Computed values

Task: estimate the r2SCAN result for TlTe (space group I4/mcm).
Answer: conventional cell volume (16 atoms) 550.1 Å³

Task: estimate the PBEsol result for tetragonal KLaTi2O6 (space group #123).
Answer: conventional cell volume (Z = 1) 118.0 Å³

Q: What does PBE give for cubic FeWO4 (space group #216)?
A: The conventional cell volume (24 atoms) is 632.9 Å³.

Q: What does rVV10 give for trigonal HfZr4S3Se7 (space group #156)?
A: The conventional cell volume is 376.2 Å³, the number of atoms in the cell is 15 and the volume per atom is 25.08 Å³.

Q: What does r2SCAN give for tetragonal BaSrTa2O6 (space group #123)?
A: The conventional cell volume (10 atoms) is 134.0 Å³.

Q: What does r2SCAN+rVV10 give for rhombohedral SbAsTeSe2 (space group #160)?
A: The conventional cell volume (hexagonal axes, Z = 3) is 402.3 Å³ and the volume per atom is 26.82 Å³.

Task: estimate the PET-OMAD-S (machine-learned potential) result for tetragonal Cs2AgPbBr5Cl (space group #107).
Answer: conventional cell volume 674.0 Å³ and number of atoms in the cell 20

Task: estimate the r2SCAN+rVV10 result for rhombohedral ZrCl3 (space group #167).
Answer: conventional cell volume (hexagonal axes) 596.6 Å³ and number of atoms in the cell 24

Q: What does r2SCAN+rVV10 give for orthorhombic PbSnTe2 (space group #26)?
A: The conventional cell volume (8 atoms) is 264.2 Å³.

Q: What does PBEsol give for monoclinic Pb3Sn2MgS6 (space group #12)?
A: The conventional cell volume is 569.9 Å³ and the number of formula units Z is 2.

Task: estimate the BEEF-vdW result for orthorhombic Sr3Sn5 (space group #63).
Answer: conventional cell volume (Z = 4) 1051 Å³

Task: estimate the LDA result for tetragonal Al3As2Sb (space group #119).
Answer: conventional cell volume 291.3 Å³ and number of atoms in the cell 12

Task: estimate the r2SCAN+D3(BJ) result for orthorhombic C3H20N4S10 (space group #42).
Answer: conventional cell volume (148 atoms) 2004 Å³ and volume per atom 13.54 Å³

Q: What does PET-OMat-S (machine-learned potential) give for cubic MgIr2Al (space group #225)?
A: The conventional cell volume (Z = 4) is 228.0 Å³ and the volume per atom is 14.25 Å³.

Q: What does PBE give for ZrRu2S4 (space group Fd-3m)?
A: The conventional cell volume (Z = 8) is 1061 Å³.

Task: estimate the r2SCAN result for hexagonal MoNiSi (space group #189).
Answer: conventional cell volume 113.1 Å³ and number of atoms in the cell 9

Q: What does PBEsol give for tetragonal CoTiNi2N (space group #123) (remark: doubtful)?
A: The conventional cell volume is 52.87 Å³, the number of atoms in the cell is 5 and the volume per atom is 10.57 Å³.

Task: estimate the r2SCAN+U result for monoclinic CaV3O(PO4)3 (space group #4).
Answer: conventional cell volume 480.8 Å³ and number of formula units Z 2

Q: What does PBEsol+D3(BJ) give for rhombohedral C4F6 (space group #166)?
A: The conventional cell volume (hexagonal axes, 30 atoms) is 358.4 Å³.

Q: What does PET-OMat-S (machine-learned potential) give for Nb4CrCN4 (space group R3m)?
A: The conventional cell volume (hexagonal axes) is 321.3 Å³ and the number of formula units Z is 3.

Task: estimate the r2SCAN+rVV10 result for trigonal GeAlSbSe (space group #156).
Answer: conventional cell volume 110.9 Å³ and number of atoms in the cell 4

Q: What does PBEsol give for orthorhombic InVO4 (space group #65)?
A: The conventional cell volume (Z = 2) is 134.2 Å³.

Task: estimate the r2SCAN result for tetragonal Cs2NaLiTe2 (space group #115).
Answer: conventional cell volume 230.2 Å³, number of formula units Z 1 and volume per atom 38.37 Å³

Q: What does r2SCAN+rVV10 give for CaLaCu2Si4 (space group Amm2)?
A: The conventional cell volume is 287.9 Å³ and the number of formula units Z is 2.